Computed values

EAM (force field) gives AuAgPt$_{2}$ [P2/m] (-1% biaxial strain in the (001) plane) (remark: without LO-TO splitting) a highest-frequency Γ mode without LO–TO splitting of 201 cm-1.
r2SCAN+rVV10 predicts that Fe(110) on Mo2C(111) (ζ-Fe2N structure) has a W$_{sep}$ of 4.06 J/m², a W$_{ad}$ (capped at 2γ_metal) of 4.06 J/m², an angle of contact of 64.6 deg and an interfacial separation of 1.48 Å.
MACE-MPA-0 (machine-learned potential) gives AgCNTe [Pnnm] a V/N of 26.6 Å3/atom.
r²SCAN gives MnMo$_{3}$B$_{3}$ [Cmcm] a plasma energy of 3.59 eV, a Fermi-surface rms average of v$_{F}$ of 3.54 ×10⁵ m/s, an interconnect figure of merit ρλ of 14.7 ×10⁻¹⁶ Ω m², a minimum plasma frequency of 3.43 eV, a plasma frequency along the direction where it is highest of 3.79 eV and a resistivity–mean free path product along the best axis of 12.9 ×10⁻¹⁶ Ω m².